First-principles data

crystal & space group & functional & remark & result \\
\hline
Pd₄In & Imma & DFT (PBEsol) & - & unit-cell volume 312.5 Å³; number of atoms in the cell 20 \\
Lu₂CI₂ & P3m1 & r2SCAN+rVV10 & - & unit-cell volume (Z = 1) 125.7 Å³ \\
perovskite lanthanum indate & - & RPBE & - & unit-cell volume 297.2 Å³; number of atoms in the cell 20 \\
PtPdSi2 & Pmn21 & DFT (PBEsol) & - & unit-cell volume (8 atoms) 118.2 Å³; volume per atom 14.77 Å³ \\
InBP₂ & P3m1 & r2SCAN meta-GGA & - & unit-cell volume 145.5 Å³; number of formula units Z 2; volume per atom 18.18 Å³ \\
Zr₅Pt & Cm & r2SCAN meta-GGA & - & unit-cell volume 264.5 Å³; number of formula units Z 2; volume per atom 22.04 Å³ \\
Fe₃CoB₄ & Pc & PET-OMat-S (machine-learned potential) & - & unit-cell volume (16 atoms) 127.0 Å³ \\
CrNi₆Ge & P4/mmm & MS0 & doubtful & unit-cell volume (8 atoms) 87.21 Å³ \\
Na₂RuBr₆ & P2₁/c & r2SCAN+rVV10 & - & unit-cell volume (Z = 2) 477.5 Å³; volume per atom 26.53 Å³ \\
GeSn & Pmna & r2SCAN meta-GGA & - & unit-cell volume 229.6 Å³; number of formula units Z 4 \\
Bi₂Sn₅Te₄Se₄ & P3̄m1 & r2SCAN+rVV10 & - & unit-cell volume 452.4 Å³; number of atoms in the cell 15; volume per atom 30.16 Å³ \\
AgGaTe2 & I-42d & r2SCAN meta-GGA & - & unit-cell volume 491.2 Å³; number of formula units Z 4; volume per atom 30.70 Å³ \\
CaBiO₂Br & Cmmm & DFT (PBEsol) & - & unit-cell volume (20 atoms) 388.8 Å³ \\
LiFeZr2O6 & R3 & HSE06 hybrid DFT & - & unit-cell volume (hexagonal axes, 30 atoms) 343.8 Å³ \\
AlGaNAs & P3m1 & DFT (PBE) & - & unit-cell volume 134.8 Å³; number of atoms in the cell 8; volume per atom 16.85 Å³ \\
AlTa₂O₆ & P4₂/mnm & DFT (PBEsol) & - & unit-cell volume (Z = 2) 192.2 Å³ \\
CuP₄S₃Br & P1̄ & r2SCAN+rVV10 & - & unit-cell volume 842.0 Å³; number of formula units Z 4 \\
Ag₃TlGa₂S₆ & I4̄ & DFT (PBEsol) & - & unit-cell volume 1068 Å³; number of atoms in the cell 48 \\
Ni2BeAl & Fm-3m & r2SCAN meta-GGA & - & unit-cell volume 165.6 Å³; number of atoms in the cell 16 \\
La₂SeSTe₄ & Pm & rev-vdW-DF2 & - & unit-cell volume 233.0 Å³; number of formula units Z 1 \\
MnGaAl & P4/nmm & r2SCAN meta-GGA & - & unit-cell volume (6 atoms) 87.24 Å³; volume per atom 14.54 Å³ \\
Ga2SeSTe & Cc & vdW-DF3-opt1 & - & unit-cell volume (Z = 4) 530.3 Å³; volume per atom 26.52 Å³ \\
BaCe(PO4)2 & C2 & r2SCAN meta-GGA & - & unit-cell volume (Z = 2) 341.3 Å³; volume per atom 14.22 Å³ \\
Cu₆Sn & R3̄m & PET-MAD-S 1.6 (machine-learned potential) & - & unit-cell volume (hexagonal axes) 272.6 Å³; number of atoms in the cell 21 \\
ZrCu2Si2 & I4/mmm & DFT (PBEsol) & - & unit-cell volume 140.4 Å³; number of atoms in the cell 10 \\
rocksalt tin arsenide & - & AM05 & - & unit-cell volume 191.7 Å³; number of atoms in the cell 8 \\
Fe6SnGe & P4/mmm & DFT (PBEsol) & - & unit-cell volume (8 atoms) 98.34 Å³ \\
BaSrAlGe & Amm2 & HSE12s & - & unit-cell volume (Z = 2) 269.0 Å³ \\
Ge₃Si₄C₃ & R3m & DFT (PBEsol) & - & unit-cell volume (hexagonal axes) 424.7 Å³; number of atoms in the cell 30 \\
magnesium orthostannate & C2/m & TPSS & - & unit-cell volume 162.1 Å³; number of formula units Z 2 \\
NbSe2Br2 & P-1 & HSE06+D3 & - & unit-cell volume (Z = 2) 244.8 Å³ \\
Ni₃Bi₂S₂ & Pmmn & r2SCAN+rVV10 & - & unit-cell volume (14 atoms) 250.3 Å³ \\